Calculated properties

| Compound | Symmetry | System | Functional | Isotopically pure lattice thermal conductivity [W/m-K] | Isochoric heat capacity per unit volume [MJ/(m³ K)] | Heat-capacity-weighted relative anharmonic linewidth (% of phonon frequency) | Third- to second-order force ratio F3/F2 in percent at classical thermal displacements |
|---|---|---|---|---|---|---|---|
| cubic Sn₂Ag₃Si₃P₆ | I4̄3m | at a temperature of 300 K | DFT (r2SCAN) | 1.2 | 1.80 | 2.4 | 17 |